Simulation summary

Q: What does r2SCAN give for Sc₂CoNiGa₁₀ [P4/mmm, #123]?
A: The mean atoms-in-molecules (AIM) basin volume for Sc is 11.0 Å^3, the mean atoms-in-molecules (AIM) basin volume for Co is 13.7 Å^3, the mean atoms-in-molecules (AIM) basin volume for Ni is 13.8 Å^3 and the mean atoms-in-molecules (AIM) basin volume for Ga is 17.2 Å^3.

Q: What does r²SCAN+rVV10 give for C₁₀H₈N₆O₄Tl₂ [P2₁/c, #14]?
A: The mean atoms-in-molecules (AIM) basin volume for Tl is 30.5 Å^3, the mean atoms-in-molecules (AIM) basin volume for C is 7.5 Å^3, the mean atoms-in-molecules (AIM) basin volume for O is 15.3 Å^3, the mean atoms-in-molecules (AIM) basin volume for N is 14.9 Å^3 and the mean atoms-in-molecules (AIM) basin volume for H is 5.4 Å^3.

Task: estimate the r2SCAN result for Ti₈MoBi₂ [C2/m, #12].
Answer: mean atoms-in-molecules (AIM) basin volume for Ti 14.5 Å^3, mean atoms-in-molecules (AIM) basin volume for Mo 26.2 Å^3 and mean atoms-in-molecules (AIM) basin volume for Bi 31.6 Å^3

Q: What does r2SCAN give for ZrAl [P4/mmm]?
A: The mean atoms-in-molecules (AIM) basin volume for Zr is 17.6 Å^3 and the mean atoms-in-molecules (AIM) basin volume for Al is 20.9 Å^3.

Task: estimate the r2SCAN result for Sc₅Cu₃ [P4/mmm, #123].
Answer: mean atoms-in-molecules (AIM) basin volume for Sc 15.2 Å^3 and mean atoms-in-molecules (AIM) basin volume for Cu 25.3 Å^3

Q: What does r²SCAN+U give for LiCoScF₆ [P3̄1c, #163]?
A: The mean atoms-in-molecules (AIM) basin volume for Li is 3.3 Å^3, the mean atoms-in-molecules (AIM) basin volume for Co is 9.2 Å^3, the mean atoms-in-molecules (AIM) basin volume for Sc is 8.1 Å^3 and the mean atoms-in-molecules (AIM) basin volume for F is 14.1 Å^3.

Task: estimate the r2SCAN result for BaCuS₂ [P4/nmm, #129].
Answer: mean atoms-in-molecules (AIM) basin volume for Ba 25.7 Å^3, mean atoms-in-molecules (AIM) basin volume for Cu 11.8 Å^3 and mean atoms-in-molecules (AIM) basin volume for S 26.6 Å^3

Task: estimate the r2SCAN result for YScNi₁₀ [Pmmm, #47].
Answer: mean atoms-in-molecules (AIM) basin volume for Y 14.0 Å^3, mean atoms-in-molecules (AIM) basin volume for Sc 10.8 Å^3 and mean atoms-in-molecules (AIM) basin volume for Ni 13.0 Å^3

Task: estimate the r²SCAN+rVV10 result for CuZnTe₂ [I4̄2d, #122].
Answer: mean atoms-in-molecules (AIM) basin volume for Cu 16.4 Å^3, mean atoms-in-molecules (AIM) basin volume for Zn 16.8 Å^3 and mean atoms-in-molecules (AIM) basin volume for Te 35.8 Å^3

Task: estimate the r2SCAN result for Ti₄AuGeC₂ [P6̄m2, #187].
Answer: mean atoms-in-molecules (AIM) basin volume for Ti 9.3 Å^3, mean atoms-in-molecules (AIM) basin volume for Au 23.7 Å^3, mean atoms-in-molecules (AIM) basin volume for Ge 21.5 Å^3 and mean atoms-in-molecules (AIM) basin volume for C 13.1 Å^3

Task: estimate the r2SCAN result for Cs₂Ba(O₂)₂ [I4̄2d, #122].
Answer: mean atoms-in-molecules (AIM) basin volume for Cs 35.9 Å^3, mean atoms-in-molecules (AIM) basin volume for Ba 24.3 Å^3 and mean atoms-in-molecules (AIM) basin volume for O 15.6 Å^3

Task: estimate the r2SCAN result for CaSnTeO₆ [P3̄1c, #163].
Answer: mean atoms-in-molecules (AIM) basin volume for Ca 12.5 Å^3, mean atoms-in-molecules (AIM) basin volume for Sn 10.1 Å^3, mean atoms-in-molecules (AIM) basin volume for Te 8.5 Å^3 and mean atoms-in-molecules (AIM) basin volume for O 15.0 Å^3